Simulation summary

Formula  Symmetry  Method  Result
AlLuO6Sc2  P-6m2  PET-MAD-S 1.6 (machine-learned potential)  unit cell volume (Z = 1) 119.1 Å³; volume per atom 11.91 Å³
Cl3Y  P63/m  r²SCAN  unit cell volume (Z = 2) 194.2 Å³; volume per atom 24.27 Å³
NbScV4  F-43m  GGA-PBEsol  unit cell volume 365.5 Å³; number of atoms in the cell 24
Sr4Sn2Sb3P  Cm  r²SCAN  unit cell volume 668.3 Å³; number of formula units Z 2; volume per atom 33.41 Å³
Mn2Ni3Pt3  P4mm  GGA-PBEsol  unit cell volume 102.0 Å³; number of formula units Z 1
CuNiSi2Zr  I-4m2  HISS  unit cell volume (Z = 2) 137.1 Å³; volume per atom 13.71 Å³
Al3BSb4  Amm2  SevenNet-0 (machine-learned potential)  unit cell volume 425.2 Å³; number of formula units Z 2
Bi2SrZn  Cmcm  r²SCAN+rVV10  unit cell volume 462.1 Å³; number of formula units Z 4
NaO4PtTl  Imma  r²SCAN  unit cell volume 396.2 Å³; number of atoms in the cell 28; volume per atom 14.15 Å³
AlAsSZn  R3m  MACE-MPA-0 (machine-learned potential)  unit cell volume (hexagonal axes) 263.4 Å³; number of atoms in the cell 12; volume per atom 21.95 Å³
AuInSe2  R3m  vdW-DF-cx  unit cell volume (hexagonal axes, 12 atoms) 276.7 Å³
AlNTaTi  P-6m2  MS-B86bl  unit cell volume (8 atoms) 108.2 Å³; volume per atom 13.53 Å³
AsIn3NSb  P3m1  PET-MAD-S 1.6 (machine-learned potential)  unit cell volume (Z = 2) 306.2 Å³
BrIMg  P21/m  r²SCAN+rVV10  unit cell volume (6 atoms) 185.9 Å³
CCa2Ge2Os2  C2/m  GGA-PBEsol  unit cell volume 248.8 Å³; number of atoms in the cell 14
B16Hg4Sc3Zr6  C2/m  r²SCAN  unit cell volume (Z = 2) 726.7 Å³
Mo2NiW  I4/mmm  HSE06  unit cell volume 115.2 Å³; number of formula units Z 2
AlCoSi  P21/m  SevenNet-0 (machine-learned potential)  unit cell volume 81.73 Å³; number of formula units Z 2; volume per atom 13.62 Å³
Ti  P6/mmm  MEAM (force field)  unit cell volume (3 atoms) 52.39 Å³; volume per atom 17.46 Å³
F2Mn  C2/m  r²SCAN+U  unit cell volume (Z = 6) 218.9 Å³
Fe8Co3Si5  Pm-3m  GGA-PBE  unit cell volume 171.7 Å³; number of formula units Z 1
In2Ga2AlSb5  Imm2  GGA-PBEsol  unit cell volume (20 atoms) 619.9 Å³; volume per atom 30.99 Å³
Sc5Ag4Sn  P4/mmm  PET-OMat-S (machine-learned potential)  unit cell volume (Z = 1) 208.2 Å³; volume per atom 20.82 Å³
Al4InP2Sb3  Cm  r²SCAN  unit cell volume 527.4 Å³; number of formula units Z 2; volume per atom 26.37 Å³